Simulation summary

crystal; space group; system; functional; remark; result
KBeAs; P-6m2; on the lattice of KBeP; GW (G₀W₀@r2SCAN); -; calculated E_g 1.84 eV
TaNi; #129; under biaxial strain of -0.75% in the (001) plane; HSE06; -; calculated E_g 0.00 eV
MnPdGe; #189; -; r2SCAN; -; "450 nm reflectance 48 %; 550 nm reflectance 50 %; 633 nm reflectance 54 %; 650 nm reflectance 55 %"
Rb2CuCoBr6; P-1; -; r2SCAN+U+rVV10 shifted to the HSE06 gap; -; "zero-frequency electronic refractive index 2.20; ion-clamped dielectric constant 4.82; refractive index n (λ = 589 nm) 2.48; long-wavelength refractive-index anisotropy 0.291; optical anisotropy Δn (589 nm) 0.351; photon energy hν at the 1 per micron onset of direct absorption 1.76 eV"
ordered K₀.₅Na₀.₅AuTe; #164; -; PBEsol; -; lowest ω_opt(Γ) (< 0 if imaginary) 27.81 cm⁻¹
Mg2Hg6S5Se3; P3m1; -2.4% biaxial strain in the (11-20) plane; r2SCAN; -; average volume per atom 26.0 Å3/atom
HfTa₄NbC₆; #156; -; rMS-RPBEl; -; calculated E_g 0.00 eV
Ba₄Mn₃O₇(BO₃); #38; absolute temperature 300 K; r2SCAN+U; -; "median group velocity v_g of the heat carriers in the most thermally resistive direction 1.9 km s⁻¹; median relaxation time of heat-carrying phonons along the lowest-κ direction 3.0 ps"
Zr2CO6; P-1; -; r2SCAN+rVV10; -; ΔH_f -2.91 eV/atom
Ca₂NiP₂; #12; -; r2SCAN; -; "Ni 3d orbital occupancy per atom 9.0; nickel 3d band centre (filled states only, Fermi level at zero) -1.94 eV; P 3p orbital occupancy per atom 4.4; phosphorus 3p band centre (filled states only, Fermi level at zero) -2.93 eV"
MgAgAu₂Zn₂; #164; -; r2SCAN; metallic, and in good metals electrons carry most of the heat; "K/μ 2.89; v_l 3.70 km s⁻¹; shear wave velocity 1.80 km s⁻¹; v_m 2.02 km s⁻¹; θ_Debye 237 K; minimum lattice contribution to the thermal conductivity 0.63 W/(m·K)"
DyTaO₄; #15; absolute temperature 300 K; r2SCAN; -; "lattice thermal conductivity (k_L) 5.8 W/(m·K); phonon thermal conductivity of the isotopically pure crystal 5.8 W/(m·K); κ_lat (grain size 100 nm) 4.1 W/(m·K); thermal diffusivity of the lattice 2.2 mm²/s; C_V 2.58 MJ/(m³ K); C_v-weighted anharmonic phonon linewidth as % of frequency 2.2"